DFT results

Q: What does r²SCAN+SOC give for Hf5Zn (Cmmm)?
A: The DOS near E_F (about ±0.2 eV) is 0.880 states/eV per atom.

Q: What does HSE06 give for In3GaAs4 (I4/mmm) (at 1.5 GPa)?
A: The DOS near E_F (about ±0.2 eV) is 0.500 states/eV per atom.

Q: What does HSEsol give for Pt8Al(100) (I4/mmm) (16.5 Å thick film)?
A: The DOS near E_F (about ±0.2 eV) is 0.684 states/eV per atom.

Task: estimate the vdW-DF3-opt2 result for OsOCl2 (Immm).
Answer: DOS near E_F (about ±0.2 eV) 0.226 states/eV per atom and mean Fermi velocity ⟨v_F⟩ 7.923 10⁵ m/s

Task: estimate the AM05 result for Sc2Ru3Ir (R-3m).
Answer: DOS near E_F (about ±0.2 eV) 0.894 states/eV per atom

Q: What does r2SCAN give for NbPd2(010) (Immm) (11.7 Å thick film)?
A: The DOS near E_F (about ±0.2 eV) is 0.829 states/eV per atom.

Q: What does PBEsol give for LaZnGa2Al4 (P4/mmm) (remark: doubtful)?
A: The DOS near E_F (about ±0.2 eV) is 0.341 states/eV per atom.

Task: estimate the PBEsol result for Hf2Mo2C3N (Pmmm).
Answer: DOS near E_F (about ±0.2 eV) 0.474 states/eV per atom, G_VRH 162.7 GPa, aggregate Young's modulus Y (VRH) 406.6 GPa, ν (Hill average) 0.250, longitudinal sound velocity v_l (polycrystalline) 6.599 km s⁻¹ and transverse elastic wave velocity in the polycrystal 3.811 km s⁻¹

Task: estimate the r²SCAN+D3(BJ) result for Y2Rh2Zn(010) (Immm) (11.6 Å thick film).
Answer: DOS near E_F (about ±0.2 eV) 0.516 states/eV per atom

Q: What does HISS give for Mg3AuCu2 (P-3m1)?
A: The DOS near E_F (about ±0.2 eV) is 0.235 states/eV per atom.

Q: What does HSE06 give for PdAlSb (F-43m)?
A: The DOS near E_F (about ±0.2 eV) is 0.229 states/eV per atom and the mean Fermi velocity ⟨v_F⟩ is 9.405 10⁵ m/s.

Task: estimate the r²SCAN+D3(BJ)-ATM+SOC result for Sc3LiIn3Si2 (P-62m).
Answer: DOS near E_F (about ±0.2 eV) 0.431 states/eV per atom